Computed values

AgCu2Ir2 (C2/m) by r²SCAN => avg. NN distance at the Ag site (12 neighbors) 2.720 Å